Calculated properties

C₄H₈Cl₂GeO₂ in #15, hole-type charge carriers
functional: HSE06+SOC
S (900 K, doping 1e+18 cm⁻³): 785 μV/K
S (900 K, doping 1e+19 cm⁻³): 586 μV/K
S (900 K, doping 1e+20 cm⁻³): 388 μV/K
S (900 K, doping 1e+21 cm⁻³): 188 μV/K

TaSbO₄ in #36
functional: r²SCAN
valence-band separation E_v1 − E_v2: 0.00 eV

CsICl₆ in #148
functional: DD-r2SCANH
theoretical E_g^dir: 4.409 eV
median energy of optical transitions: 6.826 eV

ZnMn3O7 in R-3, (01-15) surface, ending in O over O, Zn, O (out of MnO2), MnO (out of MnO2), Mn, O and MnO, from the bulk band edges
functional: HSE06
CBM depth below vacuum: 5.3 eV

CaHfIrO₆ in #163
functional: HSE06
theoretical E_gap: 2.0 eV

NiMnS₂ in #156
functional: r2SCAN+rVV10
formation energy per atom: -0.7 eV/atom

Nb₆IrSi in #200, spin-orbit: if heavy
functional: Eliashberg theory (on r2SCAN's linear response, with PBEsol's spin-orbit correction)
isotropic Eliashberg T_c: 18.6 K
r2SCAN superconducting critical temperature from the anisotropic Eliashberg equations with any spin–orbit coupling (SOC) correction applied: 18.6 K
λ: 1.31
logarithmic moment ω_log of the Eliashberg spectral function at the r2SCAN level, after any spin-orbit correction: 17.4 meV
γ (r2SCAN, with SOC correction if any): 47.48 mJ/(mol K²)
clean-limit λ_L (r2SCAN, SOC-corrected where applicable): 91 nm

Ti₃NbC₄ in #221
functional: PBEsol+DMFT at 600 K with a fixed double counting, paramagnetic
E_g (DMFT, paramagnetic): 0.0 eV
mass enhancement m*/m from DFT+DMFT: 1.10
Sommerfeld coefficient γ per formula unit from DMFT: 5.0 mJ/(mol K²)
instantaneous on-site magnetic moment m_inst (DMFT): 1.494 μB
long-time μ_loc (DMFT): 0.00 μB